When C24H28B2CaN16O2 (space group P-1) is calculated with r2SCAN+rVV10, the B/G is 2.23, the longitudinal wave speed c_L is 3.96 km/s, the transverse sound velocity is 2.10 km/s, the mean acoustic wave velocity is 2.34 km/s, the Θ_D is 323 K and the minimum lattice thermal conductivity is 0.97 W/m-K.
When Ga5Pd2Sr (space group Immm) is calculated with r²SCAN, the Sr 4d PDOS at E_F (states/eV/Sr atom) is 0.23, the Pd 4d PDOS at E_F (states/eV/Pd atom) is 0.16, the Ga 4s PDOS at E_F (states/eV/Ga atom) is 0.043 and the Ga 4p PDOS at E_F (states/eV/Ga atom) is 0.25.
We ran r²SCAN on Cu2CoO3 (space group Pmmn) and found that its bulk modulus K is 117 GPa.
We ran r2SCAN+rVV10 shifted to the HSE06 gap on AsLa4NP2 (space group Cmcm) and found that its calculated absorption edge offset above E_g is 0.19 eV, its energy at which direct absorption first reaches 10 per micrometre is 1.60 eV, its absorption coefficient at 589 nm from direct transitions is 27 per μm and its limiting efficiency of a 0.5-micrometre-thick solar cell based on the direct absorption spectrum is 8.2 %.
When Al6AsP5 (space group C2) is calculated with HSE, the average distance from Al to its 4 nearest neighbors is 2.386 Å.
We ran WC on GaSeZr (space group P4/nmm) and found that its electronic DOS in a window of about ±0.2 eV centered on the Fermi energy is 0.513 states/eV per atom.
When beta-lithium sulphate is calculated with HSE, the static dielectric constant κ is 4.5.
We ran PET-OMat-S (machine-learned potential) on L21 Co2GaMn (+2% biaxial strain in the (111) plane, other dimensions held) and found that its strain energy E_s is 12.42 meV per atom and its average of the two in-plane principal stresses (tension taken as positive) is 8.062 GPa.
When Cu6OF11 (space group P1) is calculated with r²SCAN, the m_e* (DOS) is 3.6 m₀, the conduction band effective density of states N_c at room temperature is 1.7e+20 cm⁻³, the energy of the next same-spin conduction band above the lowest conduction band is 0.08 eV, the E_CBM(opposite spin) − E_CBM is 0.68 eV, the hole eff. mass is 5.1 m₀ and the density of states effective mass of holes is 4.3 m₀.
When Na6OTe2 (space group Fm-3m) is calculated with r²SCAN, the average electron effective mass is 0.21 m₀.
When SrPtAgAl5 (space group Imm2) is calculated with r²SCAN, the mean interband ε″ (800–2500 nm) is 29.
We ran r²SCAN on CaPd9In2 (space group P4/mmm) and found that its V_zz(Ca) is 0.02 ×10²¹ V/m², its V_zz(In) is -0.97 ×10²¹ V/m², its In-site field-gradient asymmetry parameter is 0.00, its abs(C_Q) for In is 18.2 MHz and its maximum indium nuclear quadrupole resonance (NQR) frequency is 3.03 MHz.
When NbFeIr2 (space group P4/mmm) is calculated with PBEsol+DMFT, the largest lasting magnetic moment of any d shell in the paramagnetic regime is 0.861 μ_B, the maximum short-time (τ = 0) d-shell moment is 1.969 μ_B and the quasiparticle mass enhancement 1/Z is 1.737.
When CoO6RuSr2 (space group C2/m) is calculated with r²SCAN, the mass density is 5.84 g/cc, the energy above the lowest-energy combination of other phases is 3 meV per atom and the energy of cohesion is 5.25 eV per atom.
We ran r²SCAN on Zn2Ga3AlO8 (space group R-3m) (+3% biaxial strain in the (0001) plane, other dimensions held) (remark: doubtful: two programs disagree under PBEsol) and found that its strain energy E_s is 25.94 meV per atom.
When CrHPO3·2H2O (space group P2_12_12_1) is calculated with r2SCAN+U and HSE06, the electronic dielectric constant is 2.51, the ionic dielectric constant ε_ion is 2.24, the refractive index is 1.59, the double refraction is 0.007, the below-gap reflectance is 0.051 and the α_e is 9.32 Å³ per formula unit.
When Al2CaO6Si (space group Cc) is calculated with r²SCAN, the first-neighbor distance r(Si–O) is 1.60 Å, the first-neighbor distance r(Al–O) is 1.73 Å and the first-neighbor distance r(Ca–O) is 2.35 Å.
We ran r²SCAN on Mn3S3Se2Sn2 (space group R3m) and found that its net magnetic moment μ is 1.42 Bohr magnetons per atom.
When V2Co3Ni3 (space group Pmmm) is calculated with r²SCAN, the V 3d PDOS at E_F (states/eV/V atom) is 0.77, the Co 3d PDOS at E_F (states/eV/Co atom) is 0.52 and the Ni 3d PDOS at E_F (states/eV/Ni atom) is 0.42.
When In2La3Mg3Pd (space group P-62m) is calculated with r²SCAN, the La 5d PDOS at E_F (states/eV/La atom) is 1.34, the La 4f PDOS at E_F (states/eV/La atom) is 0.077, the Pd 4d PDOS at E_F (states/eV/Pd atom) is 0.11, the In 5s PDOS at E_F (states/eV/In atom) is 0.017 and the In 5p PDOS at E_F (states/eV/In atom) is 0.85.
When MnHf(AsO4)2 (space group I-4m2) (at 600 K) is calculated with r2SCAN+U, the frequency at 50% cumulative lattice thermal conductivity is 73 cm-1 and the frequency at 90% cumulative lattice thermal conductivity is 193 cm-1.
When Fe4VZr3 (space group P4/mmm) is calculated with r²SCAN, the Zr 4d PDOS at E_F (states/eV/Zr atom) is 0.41, the V 3d PDOS at E_F (states/eV/V atom) is 0.51 and the Fe 3d PDOS at E_F (states/eV/Fe atom) is 0.70.
We ran Boltzmann equation in the hybrid HSE06, with Al's mass set to 52 on Mg2Al3CrS8 (space group R-3m) (temperature: 300, mass of: Al, mass: 52.0) (remark: without scattering by spins) and found that its direction-averaged lattice thermal conductivity κ_lat at room temperature from the HSE06 phonon BTE with one element's atomic mass altered is 10.69 W/m-K, its largest principal value of the HSE06 BTE lattice thermal conductivity tensor at room temperature after mass substitution on one element is 11.53 W/m-K, its smallest principal value of the HSE06 BTE lattice thermal conductivity tensor at room temperature with the mass of one element artificially altered is 10.26 W/m-K, its ratio of maximum to minimum directional lattice thermal conductivity at room temperature from the Boltzmann transport equation with HSE06 and a modified atomic mass for one element is 1.12, its HSE06-BTE mean phonon thermal conductivity κ_ph at room temperature with no isotope disorder and the mass of one element substituted is 10.75 W/m-K and its κ_lat(300 K) along the a axis from the BTE with HSE06 force constants and mass substitution on one element is 10.26 W/m-K.
When Fr2MoF6 (space group I4/mmm) is calculated with r2SCAN+U, the depth of the other spin channel's band edge below the valence band maximum is 2.81 eV and the energy of the other spin channel's band edge above the conduction band minimum is 1.07 eV.
When Al8Cr4Lu (space group I4/mmm) is calculated with r²SCAN, the 3p orbital population per Al atom (occupied states) is 2.2 and the centre of gravity of the occupied Al 3p states with respect to the Fermi energy is -3.72 eV.
We ran r²SCAN on CaIrY (space group F-43m) and found that its imaginary part of the interband dielectric function at 0.5 eV is 49, its imaginary part of the interband dielectric function at 0.75 eV is 34, its imaginary part of the interband dielectric function at 1 eV is 30, its imaginary part of the interband dielectric function at 1.25 eV is 32, its imaginary part of the interband dielectric function at 1.5 eV is 33 and its imaginary part of the interband dielectric function at 2 eV is 10.
We ran r²SCAN on a dilute Ga dopant in Si4Zr5 (space group P4_12_12) (remark: it replaces Si) and found that its heat of solution ΔH_sol at the solubility limit is 0.26 eV and its volume change of the host lattice is 2.8 Å³ per solute atom.
When cubic AlAs(110) grown on hexagonal InN(11-20) is calculated with r2SCAN+rVV10 with HSE06 band edges, the VBM of AlAs relative to InN is 0.77 eV and the CBM of AlAs relative to InN is 2.06 eV.
We ran rSCAN on GeScTi (space group P4/nmm) and found that its electronic DOS in a window of about ±0.4 eV centered on the Fermi energy is 0.794 states/eV per atom.
When Te5Y6Zn (space group C2/m) is calculated with r2SCAN+rVV10, the imaginary part of the interband dielectric function at 0.5 eV is 11, the imaginary part of the interband dielectric function at 0.75 eV is 11, the imaginary part of the interband dielectric function at 1 eV is 16, the imaginary part of the interband dielectric function at 1.25 eV is 12, the imaginary part of the interband dielectric function at 1.5 eV is 8.8 and the imaginary part of the interband dielectric function at 2 eV is 7.0.
We ran r2SCAN+U on LaO12W4 (space group Im-3m) and found that its imaginary part of the interband dielectric function at 0.5 eV is 16, its imaginary part of the interband dielectric function at 0.75 eV is 3.4, its imaginary part of the interband dielectric function at 1 eV is 1.4, its imaginary part of the interband dielectric function at 1.25 eV is 0.64, its imaginary part of the interband dielectric function at 1.5 eV is 0.33 and its imaginary part of the interband dielectric function at 2 eV is 0.13.
When a cadmium vacancy in As4CdGe2Mg (space group I-4) is calculated with r2SCAN+rVV10 with HSE06 band edges (remark: further charges may be stable), the number of unpaired electrons in the +2 charge state is 0.00, the number of unpaired electrons in the -1 charge state is 1 and the number of unpaired electrons in the -2 charge state is 0.00.